DFT results

Zr₂CoNiSi₂ (R-3m) by r2SCAN => unit cell volume (hexagonal axes) 300.0 Å³, number of atoms in the cell 18
PdAg₃N (Pm-3m) by OFR2 => volume of the conventional unit cell (5 atoms) 74.94 Å³
BaMg2AgGe (I4mm) by PBEsol => conventional cell volume (10 atoms) 248.1 Å³, volume per atom 24.81 Å³
KScHf₂O₆ (C2/m) by MACE-MPA-0 (machine-learned potential) => cell volume V 323.0 Å³, number of atoms in the cell 20
nickel oxide (P4/nmm) by vdW-DF2 => unit cell volume 48.29 Å³, number of atoms in the cell 4
HgZn₂Br₆ (C2/m) by r2SCAN+rVV10 => cell volume V (Z = 2) 575.5 Å³
tungsten trisulfide (P6/mmm) by GFN1-xTB (tight binding) => unit cell volume (12 atoms) 331.6 Å³
diamond cubic silicon by LDA => cell volume 156.6 Å³, number of atoms in the cell 8
Ge₈SnSi (Cm) by r2SCAN => unit cell volume 471.9 Å³, number of formula units Z 2, volume per atom 23.60 Å³
Hg₂Zn₃Se₂Te₃ (R3m) by Stillinger-Weber (force field) => unit cell volume (hexagonal axes) 847.7 Å³, number of atoms in the cell 30, volume per atom 28.26 Å³
BaPtGa₂ (R-3m) by PBEsol => unit cell volume (hexagonal axes, Z = 3) 280.9 Å³, volume per atom 23.41 Å³
CO2 (P6222) by SevenNet-l3i5 (machine-learned potential) => volume of the unit cell (Z = 3) 75.36 Å³, volume per atom 8.374 Å³
Al₄B₂N₃Sb₃ (P3m1) by rev-vdW-DF2 => cell volume V 190.6 Å³, number of formula units Z 1, volume per atom 15.88 Å³
Ga₅Sb₃PAs (P1) by PET-OMat-S+D3(BJ) (machine-learned potential) => cell volume V (10 atoms) 256.2 Å³
Ta₂MoRe (Fm-3m) by PBEsol => unit-cell volume (Z = 4) 258.0 Å³
CsSe4S5 (P-1) by r2SCAN+rVV10 => cell volume V 614.6 Å³, number of formula units Z 2
Th₂BiO₂I (P4mm) by LDA => unit cell volume (6 atoms) 129.4 Å³
YMgIn (P6₃/mmc) by r2SCAN => unit-cell volume 149.8 Å³, number of atoms in the cell 6
diamond-cubic germanium by GFN1-xTB (tight binding) => unit cell volume 195.1 Å³, number of atoms in the cell 8
GeZrO₃ (Amm2) by PBE => cell volume V (Z = 2) 144.2 Å³, volume per atom 14.42 Å³
La₅LuGe₂ (Amm2) by r2SCAN => cell volume V (16 atoms) 519.5 Å³
BeZn₄Te₅ (R3m) by r2SCAN+D3(BJ)-ATM => unit cell volume (hexagonal axes) 810.3 Å³, number of atoms in the cell 30
AuCu4 (I4/mmm) by MS-B86bl => unit cell volume 126.3 Å³, number of atoms in the cell 10, volume per atom 12.63 Å³
praseodymium(III) oxide (P-3m1) by PBEsol => cell volume 72.50 Å³, number of atoms in the cell 5, volume per atom 14.50 Å³